formula & symmetry & case & method & remark & shortest Ge nearest-neighbour distance [Å] & maximum first-shell Ge–neighbour separation r$_{max}$ [Å] \\
\hline
MgGeN$_2$ & R3m, no. 160 & +1.5% biaxial strain in the (0001) plane, other dimensions held & DFT-PBEsol & doubtful & 1.766 & 1.766 \\